{"compound": "monoclinic Ag2SeO3", "space_group": "P2_1/c, monoclinic", "system": "O_i, μi fixed by the host's decomposition phases", "method": "r²SCAN with HSE06 band edges", "remark": "further charges may be stable", "formation energy for EF in the middle of the band gap [eV]": 1.27}